Calculated properties

Crystal & Space group & Functional & Result \\
\hline
51R-carborundum & - & PBEsol & unit cell volume (hexagonal axes, 102 atoms) 1054 Å³ \\
double perovskite AgBr$_{6}$Cs$_{2}$Tl & - & vdW-DF3-opt2 & unit cell volume (Z = 4) 1360 Å³ \\
rhombohedral Be$_{2}$Pd & #166 & PBEsol & conventional cell volume (hexagonal axes) 530.8 Å³; number of atoms in the cell 54 \\
rhombohedral Rb$_{3}$Te$_{8}$ThY$_{3}$ & #166 & r2SCAN+rVV10 & volume of the conventional unit cell (hexagonal axes) 1767 Å³; number of formula units Z 3; volume per atom 39.26 Å³ \\
cubic MoPdTiZr & #216 & PBEsol & cell volume (16 atoms) 263.2 Å³ \\
orthorhombic CuOSSr & #63 & r2SCAN+rVV10 & cell volume 298.1 Å³; number of atoms in the cell 16 \\
orthorhombic HfSi$_{4}$Ti$_{2}$Zr & #47 & r2SCAN & unit cell volume 128.7 Å³; number of atoms in the cell 8 \\
rhombohedral AgLaO$_{2}$ & #166 & PET-OMAD-S (machine-learned potential) & volume of the unit cell (hexagonal axes) 226.4 Å³; number of formula units Z 3; volume per atom 18.87 Å³ \\
monoclinic AuCoCu$_{4}$Sn$_{6}$ & #12 & SevenNet-0 (machine-learned potential) & cell volume V 472.9 Å³; number of formula units Z 2 \\
orthorhombic Rh$_{5}$Te$_{8}$Y$_{7}$ & #38 & r2SCAN+rVV10 & conventional cell volume 1049 Å³; number of formula units Z 2 \\
Cd4S3Te & Amm2 & r2SCAN+D3(BJ)+SOC & volume of the unit cell 435.1 Å³; number of atoms in the cell 16; volume per atom 27.20 Å³ \\
tetragonal BrClO$_{2}$Sr$_{2}$Zn & #107 & MS1 & unit-cell volume (Z = 2) 277.5 Å³ \\